Simulation summary

Task: estimate the DFT-HSE06 result for Zn2WO4 (C2/c).
Answer: calculated E_g^dir 2.109 eV

Task: estimate the DFT (LDA) result for Al2STe2 (I4_1md).
Answer: calculated E_g^dir 1.526 eV